When Mn2HF3 in P21/c, #14 is calculated with r2SCAN meta-GGA, the modulus of rigidity (G) is 28 GPa and the elastic modulus is 74 GPa. When cubic CuI(100)/MgSiAs2(001), coincidence cell 2 is calculated with HSE06 hybrid DFT (remark: not checked against measurements), the valence band lineup (CuI measured from MgSiAs2) is 0.78 eV and the conduction band lineup (CuI measured from MgSiAs2) is 1.57 eV. When Ho3Ga5O12 in Ia-3d (at 300 K) is calculated with r2SCAN meta-GGA, the lattice thermal conductivity κl in the absence of isotopic disorder is 6.6 W m⁻¹ K⁻¹, the isochoric heat capacity Cv is 2.76 MJ/(m³ K), the anharmonic linewidth/frequency (heat-capacity-weighted, %) is 1.9 and the 3rd-order/2nd-order force ratio in percent for thermal displacements with classical statistics is 15. When Fm-3m BaF2(110) on F-43m SiGe(110), fit 2 is calculated with r2SCAN+rVV10, the work per unit area to separate the interface into two free surfaces is 0.531 J/m^2, the d_min (film–substrate) is 1.66 Å and the interfacial dipole energy is -1.78 eV.